DFT results

Q: What does GGA-PBE give for monoclinic MgSb₂O₆ (space group C2/m)?
A: The volume of the conventional unit cell is 239.4 Å³, the number of atoms in the cell is 18 and the volume per atom is 13.30 Å³.

Q: What does r2SCAN meta-GGA give for orthorhombic GeCSi₆ (space group Cmm2)?
A: The unit cell volume (Z = 2) is 300.2 Å³.

Task: estimate the r2SCAN meta-GGA result for tetragonal CoSn₂ (space group I4/mcm).
Answer: unit cell volume 217.9 Å³ and number of atoms in the cell 12

Q: What does PET-OMAD-S (machine-learned potential) give for tetragonal Al₄Si₂SeS (space group I4̄2m)?
A: The cell volume V is 359.3 Å³, the number of atoms in the cell is 16 and the volume per atom is 22.46 Å³.

Task: estimate the r2SCAN meta-GGA result for orthorhombic BiReO₄ (space group Cmcm).
Answer: unit cell volume 318.7 Å³, number of atoms in the cell 24 and volume per atom 13.28 Å³

Task: estimate the r2SCAN meta-GGA result for tetragonal LaScNb₂O₈ (space group I4̄).
Answer: volume of the conventional unit cell (24 atoms) 300.2 Å³ and volume per atom 12.51 Å³

Task: estimate the AM05 result for rhombohedral InAl₃P₂As₂ (space group R3m).
Answer: volume of the conventional unit cell (hexagonal axes) 550.7 Å³ and number of atoms in the cell 24

Q: What does GGA-PBEsol give for orthorhombic Nb₂Pt₂GeSi (space group Pmc2₁)?
A: The unit cell volume is 184.3 Å³, the number of formula units Z is 2 and the volume per atom is 15.36 Å³.

Task: estimate the r2SCAN+rVV10 result for hexagonal NbWS₂Te₂ (space group P6̄m2).
Answer: unit cell volume (Z = 1) 132.1 Å³

Q: What does r2SCAN meta-GGA give for Ag2GeSTe2 (space group Cmc21)?
A: The unit cell volume is 669.6 Å³ and the number of atoms in the cell is 24.

Task: estimate the r2SCAN meta-GGA result for tetragonal Ti₃Pd₂ (space group I4/mmm).
Answer: cell volume 157.9 Å³, number of formula units Z 2 and volume per atom 15.79 Å³

Task: estimate the GGA-PBEsol result for monoclinic SnGeSi₂O₈ (space group C2).
Answer: unit cell volume (24 atoms) 365.0 Å³

Q: What does rMS-RPBEl give for hexagonal TaCrP (space group P6̄2m)?
A: The unit cell volume is 118.3 Å³ and the number of atoms in the cell is 9.

Task: estimate the HSE06 hybrid DFT result for orthorhombic Mo₅W (space group Cmmm).
Answer: volume of the unit cell (12 atoms) 185.8 Å³

Task: estimate the r2SCAN meta-GGA result for orthorhombic Cs₂PaF₇ (space group Pmmn).
Answer: unit cell volume (20 atoms) 459.2 Å³ and volume per atom 22.96 Å³

Q: What does N12 give for Ti2IrCo2PtAl2 (space group P-4m2)?
A: The unit cell volume (8 atoms) is 106.9 Å³ and the volume per atom is 13.36 Å³.

Q: What does PET-OMat-S+D3(BJ) (machine-learned potential) give for monoclinic P₂Se₃ (space group P2₁/c) (remark: doubtful: it relaxed to a cell whose proportions differ from the given one's by over 8%)?
A: The volume of the unit cell (Z = 4) is 476.4 Å³.

Q: What does HSE06+D3 give for orthorhombic PtRuP₈F₂₄ (space group Amm2)?
A: The unit cell volume is 1134 Å³, the number of formula units Z is 2 and the volume per atom is 16.67 Å³.

Q: What does GFN1-xTB (tight binding) give for tetragonal Sn₃Si (space group P4̄m2)?
A: The cell volume is 122.6 Å³ and the number of formula units Z is 1.

Q: What does MS0 give for Ti4Pt4AlInSb2 (space group I-4)?
A: The unit cell volume is 457.5 Å³ and the number of formula units Z is 2.

Task: estimate the r2SCAN meta-GGA result for tetragonal MgPd₂Pt₅ (space group I4/mmm).
Answer: unit cell volume (16 atoms) 241.8 Å³

Q: What does CHGNet 0.3.0 (machine-learned potential) give for Th2N2S (space group P-3m1)?
A: The cell volume (Z = 1) is 98.68 Å³.

Task: estimate the optB86b-vdW result for Rb2TiF4Cl2 (space group C2/m) (remark: doubtful: it relaxed to a cell whose proportions differ from the given one's by over 8%).
Answer: cell volume V 368.1 Å³, number of formula units Z 2 and volume per atom 20.45 Å³

Task: estimate the r2SCAN+rVV10 result for KSbS2 (space group R-3m).
Answer: unit-cell volume (hexagonal axes) 307.9 Å³ and number of formula units Z 3